Computed values

tetragonal BiGeLuO8W (I-4, #82) was studied in HSE06, where its unit cell volume (Z = 2) equals 293.0 Å³. Within PBEsol, Pd2Si (I4/mmm) is found to have a unit cell volume of 90.39 Å³ and a number of formula units Z of 2. Within r2SCAN+rVV10, hexagonal CCoN2 (P63/mmc, #194) is found to have a unit cell volume of 80.24 Å³ and a number of atoms in the cell of 8. tetragonal GeTi2 (I4/mmm, #139) was studied in rVV10, where its unit cell volume equals 98.10 Å³ and its number of formula units Z equals 2. tetragonal MnPd4 (I4/m, #87) was studied in r²SCAN, where its unit cell volume equals 149.4 Å³ and its number of formula units Z equals 2. Within SevenNet-l3i5 (machine-learned potential), Cr2SbTe6 (P-31m) (remark: doubtful: it relaxed to a cell whose proportions differ from the given one's by over 8%) is found to have a unit cell volume of 260.6 Å³ and a number of formula units Z of 1. cubic F6Rb2Si (Fm-3m, #225) was studied in PBEsol, where its unit cell volume (36 atoms) equals 592.6 Å³ and its volume per atom equals 16.46 Å³. orthorhombic AlHg2 (Cmmm, #65) was studied in LDA, where its unit cell volume equals 246.5 Å³ and its number of formula units Z equals 4. monoclinic CuLiNi4 (P2/m, #10) was studied in r²SCAN, where its unit cell volume (Z = 1) equals 64.72 Å³. Within r²SCAN, triclinic B2Ga3Nb (P-1, #2) is found to have a unit cell volume of 689.8 Å³ and a number of formula units Z of 8. Within BEEF-vdW, YHf2Rh3 (P4/mmm) is found to have a unit cell volume (6 atoms) of 111.9 Å³ and a volume per atom of 18.65 Å³. orthorhombic O16Rh4SnV3 (Pmm2, #25) was studied in r²SCAN, where its unit cell volume equals 249.8 Å³, its number of formula units Z equals 1 and its volume per atom equals 10.41 Å³. Within PBEsol, orthorhombic C2GeSTi4 (Amm2, #38) is found to have a unit cell volume (Z = 2) of 201.1 Å³. rhombohedral SSnY2 (R-3m, #166) was studied in LDA, where its unit cell volume (hexagonal axes, 12 atoms) equals 277.9 Å³ and its volume per atom equals 23.16 Å³. Within PET-MAD-S 1.6 (machine-learned potential), SrZn2P4 (I4/mmm) is found to have a unit cell volume (Z = 2) of 289.7 Å³ and a volume per atom of 20.69 Å³. Within r²SCAN, tetragonal Ba4CaGe (P4/nmm, #129) is found to have a unit cell volume of 3644 Å³ and a number of formula units Z of 12. tetragonal O6ReTa (P4/n, #85) was studied in r2SCAN+rVV10, where its unit cell volume equals 214.7 Å³ and its number of formula units Z equals 2. Within PBEsol, hexagonal AgHfSi (P-6m2, #187) is found to have a unit cell volume (Z = 1) of 50.15 Å³. Within LDA, YAg2Si2 (I4/mmm) is found to have a unit cell volume (10 atoms) of 174.4 Å³. Within r2SCAN+rVV10, cubic PdZn (P213, #198) is found to have a unit cell volume (8 atoms) of 113.2 Å³. Within r²SCAN, Ca3Zr4As3 (I4/mmm) is found to have a unit cell volume of 918.4 Å³, a number of formula units Z of 4 and a volume per atom of 22.96 Å³. Within PBE, α-quartz O2Si (P3221, #154) is found to have a unit cell volume of 120.3 Å³ and a number of formula units Z of 3. Within MS2, wurtzite AlSb is found to have a unit cell volume of 117.1 Å³, a number of atoms in the cell of 4 and a volume per atom of 29.26 Å³. orthorhombic PScTi (Pnma, #62) was studied in r²SCAN, where its unit cell volume equals 199.9 Å³ and its number of formula units Z equals 4.